We ran r2SCAN+DMFT at 600 K with J = 0.9 eV and a fixed double counting on Fe$_{2}$Rh [P-3m1] (j: 0.9, double counting: fixed, bands: r2scan, kelvin: 600) and found that its magnetic-ion contribution to the states at the poorer edge of the DMFT gap (0 if there is no gap or a wide band sets it) is 0.00 %.
When FePS3 [P-1] is calculated with r2SCAN meta-GGA, the molecular-field ordering temperature is 941 K, the Weiss temperature is 670 K, the spin wave (SW) bandwidth W$_{SW}$ is 232 meV and the maximum magnon velocity is 14 km/s. Experimentally, FePS3 (C2/m) has a Curie-Weiss temperature of 104 K.
We ran DD-RSH-CAM with spin-orbit coupling on Rb$_{12}$Zn$_{17}$GeS$_{24}$ [C2] and found that its calculated band-gap energy is 3.7 eV.
When the amorphous SiO$_{2}$/HfO$_{2}$ interface modified by an oxide layer of 50 at.% Li and 50 at.% Tc on a cation basis is calculated with r2SCAN meta-GGA (remark: a learned potential made the glass), the added stack thickness Δt is 3.50 Å and the relative energy per cation (crystalline oxide = 0) is -0.666 eV.
When a 2D slab of germanium monophosphide [R3m] (3-layer-thick film) is calculated with PBEsol+D3 (remark: doubtful), the E$_{vac}$ − E$_{CBM}$ is 4.7 eV.
When Na2SiO3 [Cmc21] is calculated with phonons at Γ and the response to a field (r2SCAN), the static dielectric constant used in AMSET is 5.1 and the effective polar-optical-phonon (POP) energy is 61 meV.
We ran r2SCAN meta-GGA on Hf2AuGa3 [Cm] (remark: metallic, and in good metals electrons carry most of the heat) and found that its B/G is 2.68, its P-wave velocity V$_{P}$ is 4.08 km/s, its transverse speed of sound is 2.04 km/s, its mean sound velocity v$_{m}$ is 2.28 km/s, its θ$_{Debye}$ is 262 K and its theoretical minimum κ$_{L}$ is 0.67 W/(m·K).
We ran DFT (PBEsol) on yttrium oxytelluride [I4/mmm] (ε$_{biax}$ = -1% in the (110) plane) (remark: doubtful) and found that its electron effective mass m* is 2.09 m_0.
When LaBi [Fm-3m] (reaction: uptake_N2) is calculated with the RPA on a reaction (on r2SCAN's orbitals), the RPA energy released on N$_{2}$ uptake is 0.96 eV per molecule.
When KNiAs [C2/m] is calculated with r2SCAN+rVV10, the bare Drude plasma energy is 2.01 eV, the smallest principal value of unscreened ħω_p is 1.33 eV, the lowest-energy plasmon is 11.92 eV, the total solar absorptance of an opaque surface is 62 % and the width of the photon-energy range with hyperbolic dispersion is 1.60 eV.
We ran r2SCAN meta-GGA on RbOsIrP$_{2}$ [I-4m2] and found that its Im ε$_{inter}$ at ħω = 0.5 eV is 4.5, its Im ε$_{inter}$ at ħω = 0.75 eV is 1.3, its Im ε$_{inter}$ at ħω = 1 eV is 2.6, its Im ε$_{inter}$ at ħω = 1.25 eV is 4.2, its Im ε$_{inter}$ at ħω = 1.5 eV is 5.1 and its Im ε$_{inter}$ at ħω = 2 eV is 10.
We ran DFT (PBEsol) on W2Nb2GeSi7 [P4mm] and found that its lowest optical-branch frequency at the BZ center (negative for an imaginary mode) is 87.46 cm^-1, its 300 K lattice-scattering resistivity in the basal plane is 12.49 micro-ohm cm, its phonon-limited resistivity along the c axis at 300 K is 46.52 micro-ohm cm, its λ is 0.191 and its electronic mean free path at T = 300 K is 13.12 nm.
When Ag3ReBr2F6 [C2/m] is calculated with r2SCAN meta-GGA, the m*$_{h}$,a is 2.5 m_0 and the b-axis hole mass m$_{h}$,b is 3.0 m_0.
When HfZr2GeO8 [P-42m] is calculated with r2SCAN meta-GGA, the crystal density is 7.214 g/cm^3, the average nearest-neighbor distance is 1.956 Å, the lattice parameter along the a axis is 5.058 Å, the c-axis length is 5.052 Å and the average of the 4 shortest interatomic distances from the Ge site is 1.782 Å.
When Hg3Ti5Br10 [Cm] (start: r²SCAN) is calculated with G₀W₀@r2SCAN, the min. E$_{g}$^dir (G0W0, r2SCAN start) is 1.04 eV and the direct QP gap minus fundamental QP gap (G_0W_0 from r2SCAN) is 0.03 eV.
When (S$_{8}$)$_{3}$(AsI$_{3}$) [R3m] is calculated with HSE06 hybrid DFT, the calculated minimum direct energy gap is 3.23 eV, the calculated electronic band gap E$_{g}$ with SOC included is 2.90 eV and the calculated lowest direct bandgap including spin-orbit interaction is 3.15 eV. Experimentally, it has a band gap of 2.31 eV.
We ran r2SCAN+rVV10 on magnesium oxide (100) with a SrNbO$_{3}$ (010) overlayer and found that its shortest nearest-neighbor distance across the interface is 2.16 Å and its interface dipole potential is 0.0526 eV.
We ran r2SCAN meta-GGA on NaCl-type radium oxide and found that its E$_{hull}$ is 0.0 meV/atom, its atomisation energy per atom is 4.68 eV per atom, its crystal density is 8.54 g/cm^3 and its spin-orbit-corrected formation energy per atom is -2.532 eV per atom.
We ran r2SCAN meta-GGA on Al 2p core electrons in ordered In$_{0.875}$Al$_{0.125}$P [F-43m] (reference: aluminium, in space group 225) and found that its electron binding energy with the valence band edge E$_{v}$ taken as zero is 72.99 eV, its core-level shift (CLS) is 0.29 eV, its core-level shift excluding final-state screening is -0.43 eV and its final-state contribution to the CLS is 0.72 eV.
We ran MACE-MPA-0 (machine-learned potential) on NbTa$_{2}$C$_{2}$ [R-3m] and found that its V/N is 13 A^3/atom.
When holes in rutile platinic oxide is calculated with HSE06 with spin–orbit coupling, the Seebeck coefficient (1e+18 cm⁻³ doping, 600 K) is 614 μV/K, the Seebeck coefficient (1e+19 cm⁻³ doping, 600 K) is 423 μV/K, the Seebeck coefficient (1e+20 cm⁻³ doping, 600 K) is 234 μV/K and the Seebeck coefficient (1e+21 cm⁻³ doping, 600 K) is 117 μV/K.
When CaSn [I4/mmm] is calculated with r2SCAN meta-GGA, the E$_{f}$ is -0.7 eV per atom. In the lab, CaSn (Cmcm) shows a formation enthalpy of -38 kcal/mol (298 K).
When Mn$_{2}$SnS$_{4}$ [P2/m] is calculated with r2SCAN meta-GGA, the total spin magnetic moment with spin-orbit coupling is 8.20 μB per formula unit.
We ran r2SCAN meta-GGA on Mn$_{3}$Cr$_{3}$S$_{8}$ [R-3m] and found that its closest Mn–S contact distance is 2.37 Å and its closest Cr–S contact distance is 2.41 Å.